Computed values

When the (001) surface plane of SeS (space group P1, triclinic) (top layer half a layer of Se, then S, Se and Se, from the bulk band edges) is calculated with HSE06, the surface electron affinity is 3.36 eV.